tetragonal Y5Ge3 (I4/mcm)
functional: r²SCAN
number of electrons outside the atoms per formula unit: 0.29